crystal & symmetry & method & result \\
\hline
Sr₂LaTa₃O₁₁ & Immm, orthorhombic & DFT-r2SCAN & average Bader charge of Sr 1.67 e; average Bader charge of La 2.20 e; average Bader charge of Ta 3.01 e; average Bader charge of O -1.32 e \\
Na₆ZnTe₄ & P6₃mc, hexagonal & r2SCAN+rVV10 & average Bader charge of Na 0.84 e; average Bader charge of Zn 0.55 e; average Bader charge of Te -1.39 e \\
In₃Sn & P4/mmm, tetragonal & DFT-r2SCAN & average Bader charge of In 0.05 e; average Bader charge of Sn -0.16 e \\
Ba3Zn2Sb4 & C2/m & r2SCAN+rVV10 & average Bader charge of Ba 1.29 e; average Bader charge of Zn 0.21 e; average Bader charge of Sb -1.07 e \\
CsFeScS₃ & Cmcm, orthorhombic & DFT-r2SCAN & average Bader charge of Cs 0.83 e; average Bader charge of Fe 0.99 e; average Bader charge of Sc 1.85 e; average Bader charge of S -1.22 e \\
Li3Ag2NpS6 & C2/m & DFT-r2SCAN & average Bader charge of Li 0.90 e; average Bader charge of Ag 0.55 e; average Bader charge of Np 2.02 e; average Bader charge of S -0.97 e \\
KTlZrBr₆ & P3̄1c, trigonal & r2SCAN+rVV10 & average Bader charge of K 0.86 e; average Bader charge of Tl 0.72 e; average Bader charge of Zr 2.28 e; average Bader charge of Br -0.64 e \\
YAuGa & Imm2, orthorhombic & DFT-r2SCAN & average Bader charge of Y 1.76 e; average Bader charge of Au -1.48 e; average Bader charge of Ga -0.28 e \\
TiTa2Al2 & P4/mbm & DFT-r2SCAN & average Bader charge of Ti 1.17 e; average Bader charge of Ta -0.31 e \\
TiMnB₄ & P6/mmm, hexagonal & DFT-r2SCAN & average Bader charge of Ti 1.54 e; average Bader charge of Mn 0.99 e; average Bader charge of B -0.63 e \\
ScPt₂Si₃ & C2/m, monoclinic & DFT-r2SCAN & average Bader charge of Sc 1.64 e; average Bader charge of Pt -1.88 e; average Bader charge of Si 0.71 e \\
LiTl3Ga2I6 & C2/m & r2SCAN+rVV10 & average Bader charge of Li 0.92 e; average Bader charge of Tl 0.57 e; average Bader charge of Ga 0.56 e; average Bader charge of I -0.63 e \\